crystal, symmetry, functional, conventional cell volume (20 atoms) [Å³]
Fr2Se2S, Cmc2_1, DFT (r2SCAN), 816.4